Simulation summary

Calculations on K4AgCl6 (P4/mnc) with HSE06 yield a max abs(m) in Ag atomic spheres of 0.40 Bohr magnetons and a max abs(m) in Cl atomic spheres of 0.14 Bohr magnetons. Calculations on electrons as charge carriers in BaO4Sn3 (P-62c, No. 190) with HSE06 + SOC yield a S at carrier concentration 1e+18 cm⁻³ and T = 600 K of -583 uV/K, a S at carrier concentration 1e+19 cm⁻³ and T = 600 K of -389 uV/K, a S at carrier concentration 1e+20 cm⁻³ and T = 600 K of -225 uV/K and a S at carrier concentration 1e+21 cm⁻³ and T = 600 K of -105 uV/K. With HSE06, we obtain for the point defect F_O in Ba6Nb4O18Sn (R-3m, No. 166) (18h site at (0.16, 0.84, 0.53)) (remark: further charges may be stable) a donor level (+/0) above Ev of 4.05 eV and a donor level (+/0) below Ec of 0.72 eV. With r2SCAN+rVV10, we obtain for amorphous Al56Hf29La15 oxynitride with 13% N (remark: a learned potential made the glass) a harmonic cV at 500 K of 0.489 J/(g K) and a harmonic cV at 600 K of 0.510 J/(g K). Calculations on Bi2O6SnZn (R3, No. 146) with r2SCAN yield a V/N of 13.5 Å³ per atom. With r2SCAN, we obtain for Ru (R-3m, No. 166) a real part of the dielectric constant at a wavelength of 633 nm of -7.1 and an Im(ε) at 633 nm of 60. With r2SCAN, we obtain for Y6CN2S3 (C2/m) a C46 of 16.8 GPa. With r2SCAN+rVV10, we obtain for AgBi4Te7 (P-3m1, No. 164) a band center ε_5s − EF of occupied Te states of -10.74 eV, an occupation n_5p per Te atom of 4.4 and a band center ε_5p − EF of occupied Te states of -2.29 eV. Calculations on a (001)-oriented surface of BHf (Cmcm, No. 63) (11.2 Å thin film) with HSEsol yield a near-Fermi-level density of states (DOS, window half-width ≈ 0.2 eV) of 0.394 states/eV per atom. Calculations on Ag4TeO5 (I4/m) with PET-OMAD-S (machine-learned potential) yield a wavenumber of the lowest-lying optical phonon at the Brillouin zone centre (negative if imaginary) of 20.12 1/cm. With HSE03, we obtain for Ga2Te3 (Imm2) a computed E_gap of 0.78 eV. When Ga2Te3 (sphalerite, F-43m) is measured, the band gap is 1.35 eV (298 K). Calculations on HfLi4O6V (C2, No. 5) with r2SCAN+U yield a ⟨V_Bader⟩(Li) of 3.0 Å³, a ⟨V_Bader⟩(Hf) of 9.7 Å³, a ⟨V_Bader⟩(V) of 6.8 Å³ and a ⟨V_Bader⟩(O) of 13.9 Å³. With r2SCAN, we obtain for BMg3N3 (P6_3/m, No. 176) a ⟨V_Bader⟩(Mg) of 5.1 Å³, a ⟨V_Bader⟩(B) of 2.4 Å³ and a ⟨V_Bader⟩(N) of 17.7 Å³. With r2SCAN, we obtain for GeO6Te2 (P2_1/c, No. 14) a Raman shift Δν̃ of the most intense peak of 509 1/cm, an integrated intensity of the strongest Raman line as a percentage of the total of 39, a Raman efficiency dS/dΩ of the most intense line of 540 ×10⁻⁹ per cm per sr, a total Raman scattering efficiency of 1400 ×10⁻⁹ per cm per sr and a mean ε∞ of 3.66. With r2SCAN, we obtain for Al2Ga2GeO8 (C2/m, No. 12) a vibrational Helmholtz free energy at 50 K of 83 meV/atom, a vibrational Helmholtz free energy at 100 K of 82 meV/atom, a vibrational Helmholtz free energy at 200 K of 77 meV/atom, a vibrational Helmholtz free energy at 298 K of 66 meV/atom, a vibrational Helmholtz free energy at 600 K of -1 meV/atom and a vibrational Helmholtz free energy at 1000 K of -144 meV/atom. Calculations on Cu2GaInSeTe3 (P1, No. 1) (pressure: 6 GPa) with rev-vdW-DF2 (remark: doubtful: the gap is so narrow that the bands may be crossed or inverted) yield a computed smallest valence-to-conduction band gap at the same k-point of 0.142 eV. Calculations on In5Sc2Zn (Amm2, No. 38) with r2SCAN yield a width of the photon-energy range with hyperbolic dispersion of 0.00 eV and an average interband ε₂ between 800 and 2500 nm of 54. Calculations on lonsdaleite Si with r2SCAN yield a formation energy of 0.01 eV/atom. With r2SCAN, we obtain for HgGeWO6 (P312) an E above hull of 100 meV/atom, a cohesive energy of 4.91 eV/atom, a mass density of 8.32 g/cm^3 and a ΔEf with SOC of -1.634 eV/atom. With r2SCAN, we obtain for AlAs4BMgSi (I-4, No. 82) (temperature: 300) a c-axis phonon thermal conductivity κph at T = 300 K (Boltzmann transport equation, r²SCAN meta-GGA) of 33.13 W/(m·K). With r2SCAN, we obtain for the 155Gd nuclear gamma resonance (NGR) spectrum of Co3Gd (R-3m, No. 166) an average isomer shift relative to the SmPd3 source of 0.10 mm/s. Calculations on Na2O6PV (P2_1/c, No. 14) with r2SCAN yield a conduction-band density-of-states effective mass of 22 m0, a conduction-band effective DOS at 300 K of 2.6e+21 per cm³, an energy separation to the next conduction band of 0.00 eV, an effective mass (holes) of 7.9 m0, an effective hole mass for density of states calculations of 6.9 m0 and an effective valence band density of states (300 K) of 4.6e+20 per cm³. Calculations on IrTe2Y3Zr3 (P-62m, No. 189) with r2SCAN yield a formation energy of -0.91 eV/atom. Calculations on NiSe2Te (R-3m, No. 166) with r2SCAN yield a G-modulus of 10.3 GPa, an elastic modulus of 29.6 GPa, a Poisson's ratio (μ) of 0.43, a mass density of 6.31 g/cm^3, a bulk modulus of 67.8 GPa and a Ranganathan–Ostoja-Starzewski anisotropy index of 11.